DFT results

Task: estimate the r2SCAN+rVV10 result for Ag2MgSiTe4 (space group #82).
Answer: cell volume 492.8 Å³ and number of atoms in the cell 16

Q: What does GGA-PBEsol give for RuFe (space group #166) (remark: not the ground state)?
A: The cell volume (hexagonal axes, Z = 3) is 72.21 Å³.

Q: What does r²SCAN give for MgIrB (space group P6222)?
A: The cell volume is 227.2 Å³, the number of atoms in the cell is 18 and the volume per atom is 12.62 Å³.

Task: estimate the HISS result for YGa3 (space group #221).
Answer: cell volume (4 atoms) 76.64 Å³

Q: What does r²SCAN give for Ru3O4 (space group #20)?
A: The cell volume is 1527 Å³ and the number of formula units Z is 20.

Task: estimate the SevenNet-l3i5 (machine-learned potential) result for Au2Ni2SnSb (space group #107).
Answer: cell volume (Z = 2) 215.2 Å³ and volume per atom 17.93 Å³

Q: What does GGA-PBEsol give for Mg2Hg2Se3S (space group #42)?
A: The cell volume is 849.8 Å³ and the number of formula units Z is 4.

Q: What does r²SCAN give for Na2Ca3NpO6 (space group #12)?
A: The cell volume (Z = 2) is 329.5 Å³ and the volume per atom is 13.73 Å³.

Task: estimate the LDA result for BaAgCuSeS (space group #12).
Answer: cell volume (Z = 4) 428.0 Å³ and volume per atom 21.40 Å³

Task: estimate the r2SCAN+D3(BJ) result for VW3Se7Te (space group #156).
Answer: cell volume 252.1 Å³ and number of formula units Z 1

Q: What does r²SCAN give for Th3P2N2 (space group #166)?
A: The cell volume (hexagonal axes) is 454.6 Å³, the number of atoms in the cell is 21 and the volume per atom is 21.65 Å³.

Task: estimate the HSE12s result for LaLu2Cu (space group #99).
Answer: cell volume (Z = 1) 112.7 Å³

Task: estimate the r2SCAN+D4 result for CuGa(CN)4 (space group #215).
Answer: cell volume (10 atoms) 183.6 Å³

Task: estimate the PET-OMat-S (machine-learned potential) result for BaLaPd2Sb2 (space group #164).
Answer: cell volume (6 atoms) 169.8 Å³

Q: What does r2SCAN+rVV10 give for SrGa2BiAs (space group #10)?
A: The cell volume (Z = 2) is 275.7 Å³.

Task: estimate the r2SCAN+U, at 300 K with vibrations result for brownmillerite Sr2Co2O5 (space group #46).
Answer: cell volume (Z = 4) 482.8 Å³